Computed values

| Compound | Symmetry | Method | Shear modulus μ [GPa] | Young modulus [GPa] | Poisson's ratio (μ) | Density ρ [g cm⁻³] | Inverse volume compressibility [GPa] | Universal elastic anisotropy index |
|---|---|---|---|---|---|---|---|---|
| Ta3WMo | P-1, No. 2 | r²SCAN | 75.7 | 205 | 0.35 | 16.1 | 235 | 0.07 |